{"compound": "Al1 In1 Mn1 S4", "space_group": "Pnma", "method": "harmonic phonons (r2SCAN, with PBEsol+U's Born charges)", "band-edge frequency ratio f_upper/f_lower of the first phononic bandgap calculated with r2SCAN (1 if no gap exists)": 1.11, "zero-point energy EZP from r2SCAN phonons [meV atom⁻¹]": 41.0, "entropy of lattice vibrations at 298 K at the r2SCAN level [J/(mol K)]": 202.3, "harmonic heat capacity CV at 298 K (r2SCAN) [J/(mol K)]": 156.1}
{"compound": "Cu2 O3 Sr1", "space_group": "Cmmm", "method": "harmonic phonons (r2SCAN, with PBEsol+U's Born charges)", "band-edge frequency ratio f_upper/f_lower of the first phononic bandgap calculated with r2SCAN (1 if no gap exists)": 1.06, "zero-point energy EZP from r2SCAN phonons [meV atom⁻¹]": 53.4, "entropy of lattice vibrations at 298 K at the r2SCAN level [J/(mol K)]": 141.6, "harmonic heat capacity CV at 298 K (r2SCAN) [J/(mol K)]": 124.2, "r2SCAN harmonic volumetric specific heat at 298 K [MJ/(m³·K)]": 2.611}
{"compound": "PtZnSi", "space_group": "F-43m", "method": "r2SCAN, harmonic", "band-edge frequency ratio f_upper/f_lower of the first phononic bandgap calculated with r2SCAN (1 if no gap exists)": 1.24, "zero-point energy EZP from r2SCAN phonons [meV atom⁻¹]": 31.1, "entropy of lattice vibrations at 298 K at the r2SCAN level [J/(mol K)]": 109.5}
{"compound": "Al6 Pd1 Sr1", "space_group": "P4/mmm", "method": "r2SCAN, harmonic", "band-edge frequency ratio f_upper/f_lower of the first phononic bandgap calculated with r2SCAN (1 if no gap exists)": 1.06, "zero-point energy EZP from r2SCAN phonons [meV atom⁻¹]": 39.7, "entropy of lattice vibrations at 298 K at the r2SCAN level [J/(mol K)]": 224.0}
{"compound": "C4 Hf4 Zr1", "space_group": "C2/m", "method": "r2SCAN, harmonic", "band-edge frequency ratio f_upper/f_lower of the first phononic bandgap calculated with r2SCAN (1 if no gap exists)": 1.82, "zero-point energy EZP from r2SCAN phonons [meV atom⁻¹]": 63.2, "entropy of lattice vibrations at 298 K at the r2SCAN level [J/(mol K)]": 190.8}
{"compound": "cubic Laves phase ZrZn₂", "method": "r2SCAN, harmonic", "band-edge frequency ratio f_upper/f_lower of the first phononic bandgap calculated with r2SCAN (1 if no gap exists)": 1, "zero-point energy EZP from r2SCAN phonons [meV atom⁻¹]": 27.9, "entropy of lattice vibrations at 298 K at the r2SCAN level [J/(mol K)]": 103.2}
{"compound": "Cu3 Po3 Se1 Ta1", "space_group": "R3m", "method": "r2SCAN, harmonic", "band-edge frequency ratio f_upper/f_lower of the first phononic bandgap calculated with r2SCAN (1 if no gap exists)": 1.07, "zero-point energy EZP from r2SCAN phonons [meV atom⁻¹]": 22.1, "entropy of lattice vibrations at 298 K at the r2SCAN level [J/(mol K)]": 344.0}
{"compound": "As2 Ba1 Ga2 O7", "space_group": "R32", "method": "r2SCAN, harmonic", "band-edge frequency ratio f_upper/f_lower of the first phononic bandgap calculated with r2SCAN (1 if no gap exists)": 1.07, "zero-point energy EZP from r2SCAN phonons [meV atom⁻¹]": 63.6, "entropy of lattice vibrations at 298 K at the r2SCAN level [J/(mol K)]": 300}
{"compound": "In1 N3 Y4", "space_group": "P6₃/mmc", "method": "r2SCAN, harmonic", "band-edge frequency ratio f_upper/f_lower of the first phononic bandgap calculated with r2SCAN (1 if no gap exists)": 1.1, "zero-point energy EZP from r2SCAN phonons [meV atom⁻¹]": 46.7, "entropy of lattice vibrations at 298 K at the r2SCAN level [J/(mol K)]": 210.4}
{"compound": "Ag1 Cr1 P2 S6", "space_group": "P3̄1c", "method": "harmonic phonons (r2SCAN+rVV10, with PBEsol+U's Born charges)", "band-edge frequency ratio f_upper/f_lower of the first phononic bandgap calculated with r2SCAN (1 if no gap exists)": 1.04, "zero-point energy EZP from r2SCAN phonons [meV atom⁻¹]": 48.5, "entropy of lattice vibrations at 298 K at the r2SCAN level [J/(mol K)]": 271, "harmonic heat capacity CV at 298 K (r2SCAN) [J/(mol K)]": 213}
{"compound": "F2 Mg1 O2 Sn1", "space_group": "Pmmm", "system": "element: Sn", "method": "r2SCAN, harmonic", "band-edge frequency ratio f_upper/f_lower of the first phononic bandgap calculated with r2SCAN (1 if no gap exists)": 1.02, "zero-point energy EZP from r2SCAN phonons [meV atom⁻¹]": 64.5, "entropy of lattice vibrations at 298 K at the r2SCAN level [J/(mol K)]": 114.0, "mean vibration frequency of tin atoms with the r²SCAN meta-GGA [1/cm]": 215, "⟨F⟩_Sn (r²SCAN) [N/m]": 458, "RMS displacement of Sn along one axis at 0 K (r2SCAN) [Å]": 0.0303}
{"compound": "MgWN2", "space_group": "P63/mmc", "method": "r2SCAN+rVV10, harmonic", "band-edge frequency ratio f_upper/f_lower of the first phononic bandgap calculated with r2SCAN (1 if no gap exists)": 1.21, "zero-point energy EZP from r2SCAN phonons [meV atom⁻¹]": 83.6, "entropy of lattice vibrations at 298 K at the r2SCAN level [J/(mol K)]": 53.6}
{"compound": "Al3 Ca3 N5", "space_group": "P1̄", "method": "r2SCAN+rVV10, harmonic", "band-edge frequency ratio f_upper/f_lower of the first phononic bandgap calculated with r2SCAN (1 if no gap exists)": 1, "zero-point energy EZP from r2SCAN phonons [meV atom⁻¹]": 76.4, "entropy of lattice vibrations at 298 K at the r2SCAN level [J/(mol K)]": 179}
{"compound": "In2 O1 Y4", "space_group": "I4/mmm", "method": "r2SCAN, harmonic", "band-edge frequency ratio f_upper/f_lower of the first phononic bandgap calculated with r2SCAN (1 if no gap exists)": 1.49, "zero-point energy EZP from r2SCAN phonons [meV atom⁻¹]": 27.5, "entropy of lattice vibrations at 298 K at the r2SCAN level [J/(mol K)]": 270.2}
{"compound": "AgAl3As2Te2", "space_group": "P-4m2", "method": "r2SCAN, harmonic", "band-edge frequency ratio f_upper/f_lower of the first phononic bandgap calculated with r2SCAN (1 if no gap exists)": 1.45, "zero-point energy EZP from r2SCAN phonons [meV atom⁻¹]": 35.0, "entropy of lattice vibrations at 298 K at the r2SCAN level [J/(mol K)]": 274.4}
{"compound": "Mg1 O4 Zn3", "space_group": "I4/mmm", "method": "r2SCAN, harmonic", "band-edge frequency ratio f_upper/f_lower of the first phononic bandgap calculated with r2SCAN (1 if no gap exists)": 1, "zero-point energy EZP from r2SCAN phonons [meV atom⁻¹]": 55.9, "entropy of lattice vibrations at 298 K at the r2SCAN level [J/(mol K)]": 166.4}
{"compound": "palmierite-type Ba₃V₂O₈", "method": "r2SCAN, harmonic", "band-edge frequency ratio f_upper/f_lower of the first phononic bandgap calculated with r2SCAN (1 if no gap exists)": 1.36, "zero-point energy EZP from r2SCAN phonons [meV atom⁻¹]": 61.5, "entropy of lattice vibrations at 298 K at the r2SCAN level [J/(mol K)]": 337}
{"compound": "Ag1 Bi1 Cl4", "space_group": "P2/c", "method": "r2SCAN, harmonic", "band-edge frequency ratio f_upper/f_lower of the first phononic bandgap calculated with r2SCAN (1 if no gap exists)": 1, "zero-point energy EZP from r2SCAN phonons [meV atom⁻¹]": 21.3, "entropy of lattice vibrations at 298 K at the r2SCAN level [J/(mol K)]": 271.8}
{"compound": "Ga2 Ge2 Ir2 Ru1 Zn1", "space_group": "Pnn2", "method": "r2SCAN, harmonic", "band-edge frequency ratio f_upper/f_lower of the first phononic bandgap calculated with r2SCAN (1 if no gap exists)": 1, "zero-point energy EZP from r2SCAN phonons [meV atom⁻¹]": 31.1, "entropy of lattice vibrations at 298 K at the r2SCAN level [J/(mol K)]": 271.2}
{"compound": "Ag1 N1 Te1 Th1", "space_group": "P4/nmm", "method": "r2SCAN, harmonic", "band-edge frequency ratio f_upper/f_lower of the first phononic bandgap calculated with r2SCAN (1 if no gap exists)": 1.72, "zero-point energy EZP from r2SCAN phonons [meV atom⁻¹]": 34.2, "entropy of lattice vibrations at 298 K at the r2SCAN level [J/(mol K)]": 150.8}
{"compound": "La3ZrO", "space_group": "Pm-3m", "method": "r2SCAN+rVV10, harmonic", "band-edge frequency ratio f_upper/f_lower of the first phononic bandgap calculated with r2SCAN (1 if no gap exists)": 1.58, "zero-point energy EZP from r2SCAN phonons [meV atom⁻¹]": 26.0, "entropy of lattice vibrations at 298 K at the r2SCAN level [J/(mol K)]": 203.5}
{"compound": "Ag1 Ga2 Li2", "space_group": "R3̄m", "method": "r2SCAN, harmonic", "band-edge frequency ratio f_upper/f_lower of the first phononic bandgap calculated with r2SCAN (1 if no gap exists)": 1.61, "zero-point energy EZP from r2SCAN phonons [meV atom⁻¹]": 36.4, "entropy of lattice vibrations at 298 K at the r2SCAN level [J/(mol K)]": 164.0}
{"compound": "Pt3 Te8", "space_group": "R3̄", "method": "r2SCAN+rVV10, harmonic", "band-edge frequency ratio f_upper/f_lower of the first phononic bandgap calculated with r2SCAN (1 if no gap exists)": 1, "zero-point energy EZP from r2SCAN phonons [meV atom⁻¹]": 19.5, "entropy of lattice vibrations at 298 K at the r2SCAN level [J/(mol K)]": 484}
{"compound": "Au1 Sc1 Si1", "space_group": "F4̄3m", "method": "r2SCAN, harmonic", "band-edge frequency ratio f_upper/f_lower of the first phononic bandgap calculated with r2SCAN (1 if no gap exists)": 1.73, "zero-point energy EZP from r2SCAN phonons [meV atom⁻¹]": 37.1, "entropy of lattice vibrations at 298 K at the r2SCAN level [J/(mol K)]": 91.5}
{"compound": "Mg1 N4 Re2", "space_group": "P6₃/mmc", "method": "r2SCAN, harmonic", "band-edge frequency ratio f_upper/f_lower of the first phononic bandgap calculated with r2SCAN (1 if no gap exists)": 1.21, "zero-point energy EZP from r2SCAN phonons [meV atom⁻¹]": 86.1, "entropy of lattice vibrations at 298 K at the r2SCAN level [J/(mol K)]": 100.1}
{"compound": "Cd7 Mg16 Se16 Sn1 Te8", "space_group": "Pm", "method": "r2SCAN, harmonic", "band-edge frequency ratio f_upper/f_lower of the first phononic bandgap calculated with r2SCAN (1 if no gap exists)": 1.3, "zero-point energy EZP from r2SCAN phonons [meV atom⁻¹]": 29.0, "entropy of lattice vibrations at 298 K at the r2SCAN level [J/(mol K)]": 1824}
{"compound": "Mg1 N2 Zn2", "space_group": "P3̄m1", "method": "r2SCAN, harmonic", "band-edge frequency ratio f_upper/f_lower of the first phononic bandgap calculated with r2SCAN (1 if no gap exists)": 1, "zero-point energy EZP from r2SCAN phonons [meV atom⁻¹]": 55.7, "entropy of lattice vibrations at 298 K at the r2SCAN level [J/(mol K)]": 115.0}
{"compound": "Ba3O2Cl", "space_group": "P-3m1", "method": "r2SCAN, harmonic", "band-edge frequency ratio f_upper/f_lower of the first phononic bandgap calculated with r2SCAN (1 if no gap exists)": 1.08, "zero-point energy EZP from r2SCAN phonons [meV atom⁻¹]": 27.3, "entropy of lattice vibrations at 298 K at the r2SCAN level [J/(mol K)]": 222.6}
{"compound": "Al9 B1 Ca1 O18 Ti1", "space_group": "P6₃/m", "system": "element: Ca", "method": "r2SCAN, harmonic", "band-edge frequency ratio f_upper/f_lower of the first phononic bandgap calculated with r2SCAN (1 if no gap exists)": 1.16, "zero-point energy EZP from r2SCAN phonons [meV atom⁻¹]": 92.3, "entropy of lattice vibrations at 298 K at the r2SCAN level [J/(mol K)]": 354, "mean vibration frequency of calcium atoms with the r²SCAN meta-GGA [1/cm]": 191, "⟨F⟩_Ca (r²SCAN) [N/m]": 124}
{"compound": "Be1 Cu2 Ge1 Se4", "space_group": "I4̄", "method": "r2SCAN, harmonic", "band-edge frequency ratio f_upper/f_lower of the first phononic bandgap calculated with r2SCAN (1 if no gap exists)": 1.22, "zero-point energy EZP from r2SCAN phonons [meV atom⁻¹]": 35.8, "entropy of lattice vibrations at 298 K at the r2SCAN level [J/(mol K)]": 261.6}
{"compound": "Ge2 Ta1", "space_group": "Pnma", "method": "r2SCAN, harmonic", "band-edge frequency ratio f_upper/f_lower of the first phononic bandgap calculated with r2SCAN (1 if no gap exists)": 1, "zero-point energy EZP from r2SCAN phonons [meV atom⁻¹]": 30.5, "entropy of lattice vibrations at 298 K at the r2SCAN level [J/(mol K)]": 98.7}
{"compound": "BaAl2O(BO3)2", "space_group": "R32", "method": "r2SCAN, harmonic", "band-edge frequency ratio f_upper/f_lower of the first phononic bandgap calculated with r2SCAN (1 if no gap exists)": 1.09, "zero-point energy EZP from r2SCAN phonons [meV atom⁻¹]": 98.7, "entropy of lattice vibrations at 298 K at the r2SCAN level [J/(mol K)]": 211}